Computed values

When Bi3 In1 (space group P-3m1, trigonal) is calculated with r²SCAN+rVV10, the volume of the conventional unit cell is 272.6 Å³, the number of atoms in the cell is 8 and the volume per atom is 34.07 Å³.
When ScVSi (space group P4/nmm) is calculated with r2SCAN, the unit cell volume (Z = 2) is 99.42 Å³ and the volume per atom is 16.57 Å³.
When Al1 Hf1 O6 V1 (space group P21/c, monoclinic) is calculated with r2SCAN, the cell volume V is 369.4 Å³ and the number of formula units Z is 4.
We ran r²SCAN+D3(BJ) on CNH6F (space group R3m) and found that its cell volume (hexagonal axes) is 220.1 Å³ and its number of atoms in the cell is 27.
When wurtzite GaN (space group P63mc, hexagonal) is calculated with Tersoff (force field), the unit cell volume (4 atoms) is 45.52 Å³.
We ran PBEsol on B2 RuTi (space group Pm-3m) and found that its cell volume is 28.25 Å³, its number of formula units Z is 1 and its volume per atom is 14.13 Å³.
When Al3 Au4 (space group I4/mmm, tetragonal) is calculated with PBEsol, the unit cell volume (14 atoms) is 227.3 Å³.
We ran SevenNet-l3i5 (machine-learned potential) on N5 Nb2 Ta1 V2 (space group P3m1, trigonal) and found that its cell volume is 104.6 Å³ and its number of formula units Z is 1.
When CeOs2B2 (space group Fddd) is calculated with r2SCAN, the unit cell volume (Z = 8) is 596.8 Å³.
When Co1 Fe1 Ge1 V1 (space group F-43m, cubic) is calculated with PBEsol, the cell volume (Z = 4) is 182.8 Å³.
When Fe3 Ir1 Sb8 (space group P2/m, monoclinic) is calculated with r2SCAN, the cell volume (12 atoms) is 261.2 Å³.
When As1 In3 P2 (space group C222, orthorhombic) is calculated with r²SCAN+SOC, the unit-cell volume (Z = 4) is 638.6 Å³ and the volume per atom is 26.61 Å³.
When Fe8 Ge1 Mn4 Si3 (space group R-3m, rhombohedral) is calculated with r2SCAN, the volume of the unit cell (hexagonal axes) is 526.6 Å³, the number of formula units Z is 3 and the volume per atom is 10.97 Å³.
When Hf1 Si8 Ti7 (space group Pm, monoclinic) is calculated with PBEsol, the cell volume V is 236.8 Å³ and the number of formula units Z is 1.
We ran PBEsol on ordered Ga0.5Al0.5N (space group P4/nmm, tetragonal) and found that its volume of the conventional unit cell is 70.91 Å³, its number of atoms in the cell is 8 and its volume per atom is 8.863 Å³.
When K2PtCl6-type K2SiH6 is calculated with r2SCAN, the unit cell volume is 466.6 Å³ and the number of atoms in the cell is 36.
We ran PBEsol on Br2 Cl2 Mg1 Rb2 (space group I4/mmm, tetragonal) and found that its cell volume (14 atoms) is 420.8 Å³ and its volume per atom is 30.06 Å³.
When ordered Al0.5In0.5N (space group P3m1, trigonal) is calculated with RPBE, the unit-cell volume (4 atoms) is 54.09 Å³ and the volume per atom is 13.52 Å³.
When B6 Co2 F3 N1 O12 (space group P3, trigonal) is calculated with r²SCAN+U+rVV10, the cell volume V (24 atoms) is 237.4 Å³.
When SnGe (space group R-3m) is calculated with LDA, the cell volume (hexagonal axes) is 334.9 Å³ and the number of formula units Z is 6.
We ran r2SCAN on In1 K1 S2 (space group R-3m, rhombohedral) and found that its volume of the conventional unit cell (hexagonal axes, Z = 3) is 287.9 Å³.
When B3 C4 Lu4 Ni2 (space group I4/mmm, tetragonal) is calculated with r2SCAN, the volume of the unit cell is 314.1 Å³, the number of atoms in the cell is 26 and the volume per atom is 12.08 Å³.
When Ir2 W1 (space group C2/m, monoclinic) is calculated with r2SCAN, the cell volume (24 atoms) is 350.2 Å³.
When Mo2 Nb1 Ta1 W2 (space group Amm2, orthorhombic) is calculated with PBEsol, the conventional cell volume is 193.3 Å³ and the number of formula units Z is 2.
When Si2 Sn1 (space group I4/mmm, tetragonal) is calculated with MACE-MPA-0 (machine-learned potential), the cell volume V (Z = 2) is 119.0 Å³ and the volume per atom is 19.83 Å³.
We ran r2SCAN on Bi1 O6 Sb1 Sc1 (space group P-31c, trigonal) and found that its cell volume V (Z = 2) is 232.7 Å³.
We ran PET-OMAD-S (machine-learned potential) on NbVW2 (space group F-43m) and found that its volume of the unit cell (16 atoms) is 247.5 Å³ and its volume per atom is 15.47 Å³.
We ran r2SCAN on Cs2 O3 Sn1 (space group Cmc21, orthorhombic) and found that its cell volume V (Z = 4) is 611.0 Å³.
We ran r2SCAN on As1 C6 Sc1 (space group P63mc, hexagonal) and found that its unit-cell volume (16 atoms) is 300.5 Å³.
When Ag1 Mg2 Y1 (space group Cmcm, orthorhombic) is calculated with r2SCAN, the unit cell volume is 373.0 Å³ and the number of formula units Z is 4.
When TaNi5 (space group P2/m) is calculated with HSE06, the unit-cell volume is 68.89 Å³ and the number of formula units Z is 1.
We ran r²SCANh on Al16 As32 Ga15 Y1 (space group I-42m, tetragonal) and found that its cell volume V (Z = 2) is 2947 Å³.